Calculated properties

When MnIr2 (Cmmm) (+3.6% uniaxial strain along [010]) is calculated with r²SCAN, the first-shell Ir bond distance (max.) is 2.791 Å.